r2SCAN meta-GGA run on Sc3HfN4 (scandium hafnium nitride) in No. 221 finished: cell volume (8 atoms) = 91.04 Å³